DFT results

When PTe (Cmcm) is calculated with r2SCAN+rVV10, the volume of the conventional unit cell (Z = 4) is 196.9 Å³.
When orthorhombic HgCd2O3 (Imm2, no. 44) is calculated with r2SCAN meta-GGA, the volume of the conventional unit cell (12 atoms) is 201.2 Å³.
When triclinic GeSeS (P-1, no. 2) is calculated with r2SCAN+D4, the volume of the conventional unit cell (12 atoms) is 316.8 Å³.
We ran r2SCAN+D4 on hexagonal LaSiC6 (P6/mmm, no. 191) and found that its volume of the conventional unit cell is 195.0 Å³ and its number of formula units Z is 2.
When monoclinic VMo3Te2S6 (Pm, no. 6) is calculated with rVV10, the volume of the conventional unit cell (Z = 1) is 247.8 Å³.
When monoclinic Au2Al2SeS3 (Pm, no. 6) is calculated with HSE06+D3, the volume of the conventional unit cell is 188.6 Å³, the number of formula units Z is 1 and the volume per atom is 23.57 Å³.
When In2GaAsBi2 (I-4m2) is calculated with PET-MAD-S 1.6 (machine-learned potential), the volume of the conventional unit cell is 393.8 Å³, the number of formula units Z is 2 and the volume per atom is 32.82 Å³.
When BeZnSe2 (P3m1) is calculated with DFT (PBEsol), the volume of the conventional unit cell (4 atoms) is 78.32 Å³.
We ran r2SCAN+D3(BJ) on monoclinic PoTe3Se8 (P2/m, no. 10) and found that its volume of the conventional unit cell (Z = 1) is 337.0 Å³.
When tetragonal HfZrON2 (I4mm, no. 107) is calculated with r2SCAN meta-GGA, the volume of the conventional unit cell is 175.4 Å³ and the number of atoms in the cell is 10.
When W5Mo4 (C2/m) is calculated with DFT (PBEsol), the volume of the conventional unit cell is 279.5 Å³ and the number of formula units Z is 2.
We ran DFT (PBEsol) on orthorhombic PbMgSe2 (Pmc21, no. 26) and found that its volume of the conventional unit cell is 241.4 Å³, its number of atoms in the cell is 8 and its volume per atom is 30.18 Å³.